Calculated properties

Ta5Ru6Zn [Cmmm] by r²SCAN -> volume-normalised absorption cross-section of a small spherical particle in water over 400–700 nm 7.3 μm²/μm³, volume-normalised absorption cross-section of a small spherical particle in water over 700–1350 nm 4.5 μm²/μm³
Ti5CoNi4 [P4/mmm] by r²SCAN -> volume-normalised absorption cross-section of a small spherical particle in water over 400–700 nm 11 μm²/μm³, volume-normalised absorption cross-section of a small spherical particle in water over 700–1350 nm 7.9 μm²/μm³
tetragonal Ir₆FeMn [No. 123] by r²SCAN -> volume-normalised absorption cross-section of a small spherical particle in water over 400–700 nm 7.8 μm²/μm³, volume-normalised absorption cross-section of a small spherical particle in water over 700–1350 nm 2.3 μm²/μm³
Ti5MoZn2 [I4/mmm] by r²SCAN -> volume-normalised absorption cross-section of a small spherical particle in water over 400–700 nm 13 μm²/μm³, volume-normalised absorption cross-section of a small spherical particle in water over 700–1350 nm 5.4 μm²/μm³
monoclinic Nb₂ZnSe₄ [No. 12] by r²SCAN -> volume-normalised absorption cross-section of a small spherical particle in water over 400–700 nm 6.5 μm²/μm³, volume-normalised absorption cross-section of a small spherical particle in water over 700–1350 nm 4.4 μm²/μm³
monoclinic Ni₂Mg₃Si₄ [No. 12] by r²SCAN -> volume-normalised absorption cross-section of a small spherical particle in water over 400–700 nm 12 μm²/μm³, volume-normalised absorption cross-section of a small spherical particle in water over 700–1350 nm 6.6 μm²/μm³
CaRh3Si7 [R-3c] by r²SCAN -> volume-normalised absorption cross-section of a small spherical particle in water over 400–700 nm 8.9 μm²/μm³, volume-normalised absorption cross-section of a small spherical particle in water over 700–1350 nm 3.6 μm²/μm³
monoclinic ZnRhLa₂ [No. 10] by r²SCAN -> volume-normalised absorption cross-section of a small spherical particle in water over 400–700 nm 16 μm²/μm³, volume-normalised absorption cross-section of a small spherical particle in water over 700–1350 nm 5.2 μm²/μm³
Rh4Sn3Si [Pm] by r²SCAN -> volume-normalised absorption cross-section of a small spherical particle in water over 400–700 nm 17 μm²/μm³, volume-normalised absorption cross-section of a small spherical particle in water over 700–1350 nm 4.8 μm²/μm³
hexagonal AgYbSi [No. 189] by r²SCAN -> volume-normalised absorption cross-section of a small spherical particle in water over 400–700 nm 14 μm²/μm³, volume-normalised absorption cross-section of a small spherical particle in water over 700–1350 nm 9.1 μm²/μm³
tetragonal Rh₁₂TaSc₃ [No. 123] by r²SCAN -> volume-normalised absorption cross-section of a small spherical particle in water over 400–700 nm 13 μm²/μm³, volume-normalised absorption cross-section of a small spherical particle in water over 700–1350 nm 2.5 μm²/μm³
hexagonal NiLaSb [No. 186] by r²SCAN -> volume-normalised absorption cross-section of a small spherical particle in water over 400–700 nm 16 μm²/μm³, volume-normalised absorption cross-section of a small spherical particle in water over 700–1350 nm 5.5 μm²/μm³
Sc6C2NS3 [C2/m] by r²SCAN -> volume-normalised absorption cross-section of a small spherical particle in water over 400–700 nm 9.5 μm²/μm³, volume-normalised absorption cross-section of a small spherical particle in water over 700–1350 nm 9.0 μm²/μm³
tetragonal Al₄Ir₅Fe [No. 123] by r²SCAN -> volume-normalised absorption cross-section of a small spherical particle in water over 400–700 nm 12 μm²/μm³, volume-normalised absorption cross-section of a small spherical particle in water over 700–1350 nm 5.6 μm²/μm³
Ru3AuAl4 [Pmmm] by r²SCAN -> volume-normalised absorption cross-section of a small spherical particle in water over 400–700 nm 15 μm²/μm³, volume-normalised absorption cross-section of a small spherical particle in water over 700–1350 nm 8.6 μm²/μm³
La2Ag2Ga3 [C2/m] by r²SCAN -> volume-normalised absorption cross-section of a small spherical particle in water over 400–700 nm 16 μm²/μm³, volume-normalised absorption cross-section of a small spherical particle in water over 700–1350 nm 5.1 μm²/μm³
Ta3Cr8Al [P3m1] by r²SCAN -> volume-normalised absorption cross-section of a small spherical particle in water over 400–700 nm 8.2 μm²/μm³, volume-normalised absorption cross-section of a small spherical particle in water over 700–1350 nm 3.1 μm²/μm³
La2Ta3Si4 [P21/c] by r²SCAN -> volume-normalised absorption cross-section of a small spherical particle in water over 400–700 nm 13 μm²/μm³, volume-normalised absorption cross-section of a small spherical particle in water over 700–1350 nm 4.7 μm²/μm³
tetragonal Mn₅WV₄ [No. 123] by r²SCAN -> volume-normalised absorption cross-section of a small spherical particle in water over 400–700 nm 9.9 μm²/μm³, volume-normalised absorption cross-section of a small spherical particle in water over 700–1350 nm 5.8 μm²/μm³
tetragonal Rh₂FeV [No. 139] by r²SCAN -> volume-normalised absorption cross-section of a small spherical particle in water over 400–700 nm 7.9 μm²/μm³, volume-normalised absorption cross-section of a small spherical particle in water over 700–1350 nm 2.9 μm²/μm³
orthorhombic Au₂AgLa [No. 59] by r²SCAN -> volume-normalised absorption cross-section of a small spherical particle in water over 400–700 nm 26 μm²/μm³, volume-normalised absorption cross-section of a small spherical particle in water over 700–1350 nm 5.7 μm²/μm³
tetragonal HoSe₂ [No. 129] by r²SCAN -> volume-normalised absorption cross-section of a small spherical particle in water over 400–700 nm 25 μm²/μm³, volume-normalised absorption cross-section of a small spherical particle in water over 700–1350 nm 4.0 μm²/μm³
rhombohedral ZnPd₈Y₃ [No. 160] by r²SCAN -> volume-normalised absorption cross-section of a small spherical particle in water over 400–700 nm 16 μm²/μm³, volume-normalised absorption cross-section of a small spherical particle in water over 700–1350 nm 5.7 μm²/μm³
tetragonal Pt₃PdCa₂Ge₄ [No. 115] by r²SCAN -> volume-normalised absorption cross-section of a small spherical particle in water over 400–700 nm 31 μm²/μm³, volume-normalised absorption cross-section of a small spherical particle in water over 700–1350 nm 4.2 μm²/μm³